When MoTi4W3Si8 in No. 6 is calculated with r2SCAN, the cell volume is 229.5 Å³, the number of formula units Z is 1 and the volume per atom is 14.35 Å³.

When FeInSrF6 in No. 156 is calculated with r2SCAN+rVV10, the cell volume is 121.8 Å³ and the number of atoms in the cell is 9.

When SmSbO4 in No. 14 is calculated with r2SCAN, the cell volume is 311.8 Å³, the number of formula units Z is 4 and the volume per atom is 12.99 Å³.

When Ga2Zn2MgSr in No. 164 is calculated with HSE06, the cell volume is 127.6 Å³, the number of atoms in the cell is 6 and the volume per atom is 21.26 Å³.

We ran r2SCAN on wadeite-type TiRb2Si3O9 and found that its cell volume (Z = 2) is 412.5 Å³.

When fluorite TiO2 is calculated with PW91, the cell volume is 112.7 Å³ and the number of formula units Z is 4.

We ran PET-MAD-S 1.6 (machine-learned potential) on Bi2Ca5O2 in No. 123 and found that its cell volume is 218.1 Å³ and its number of atoms in the cell is 9.

When ScMoO4F in C2/m is calculated with HSE06, the cell volume (28 atoms) is 482.4 Å³ and the volume per atom is 17.23 Å³.

We ran MACE-MPA-0 (machine-learned potential) on MnLaO3 in No. 221 and found that its cell volume (Z = 1) is 61.42 Å³.

When BiPb2Te4 in No. 12 is calculated with r2SCAN+rVV10, the cell volume (Z = 6) is 1461 Å³ and the volume per atom is 34.78 Å³.

When MnPt4 in I4/m is calculated with MACE-MPA-0 (machine-learned potential), the cell volume (Z = 2) is 153.4 Å³ and the volume per atom is 15.34 Å³.

When PdMoZr2 in No. 225 is calculated with r2SCAN, the cell volume (Z = 4) is 293.9 Å³.

We ran r2SCAN+SOC on Zn4CaSi3 in No. 123 and found that its cell volume (Z = 1) is 139.3 Å³.

We ran r2SCAN on Rh3Bi2Te2 in P21/c and found that its cell volume (14 atoms) is 318.8 Å³ and its volume per atom is 22.77 Å³.

When In2La6Sb in No. 189 is calculated with r2SCAN, the cell volume (9 atoms) is 305.1 Å³ and the volume per atom is 33.90 Å³.

We ran r2SCAN on Cu24MgAl7S32 in Cm and found that its cell volume (Z = 2) is 2299 Å³.